Simulation summary

1. LuMn2Ge2 in I4/mmm: r²SCAN B0 82 GPa
2. Mg3In4 in Cmmm: r²SCAN B0 46 GPa
3. LaCrAl5 in P4/mmm: r²SCAN B0 71 GPa
4. MoPd6Au2 in C2/m: MACE-MPA-0 (machine-learned potential) B0 170 GPa
5. Sc2VRu3 in Cmmm: r²SCAN B0 185 GPa
6. ordered Hf0.25Zr0.75Ru in R-3m: r²SCAN B0 196 GPa
7. Ge4Se3S in P-1: r2SCAN+rVV10 B0 29 GPa
8. CsTlTeSe4 in Cm: MACE-MPA-0 (machine-learned potential) B0 11 GPa
9. BiSb3Se4Te2 in Pm: PET-OMat-S+D3(BJ) (machine-learned potential) B0 36 GPa
10. Ba2RhCu in P63/mmc: r2SCAN+rVV10 B0 23 GPa
11. Zr3PdPt2ZnAl2 in Amm2: r²SCAN B0 157 GPa
12. BaRhP in Cmce: r²SCAN B0 78 GPa